DFT results

Formula  Theory  Interface energy [J/m²]
interface between ScSi and BAs(110)  DFT-r2SCAN  0.31
C49-TiSi2 on CdSe(0001)  DFT-r2SCAN  -0.01
interface between PtBi and Si(100)  DFT-r2SCAN  0.01
ZrCu5 on GaN(10-10)  DFT-r2SCAN  0.51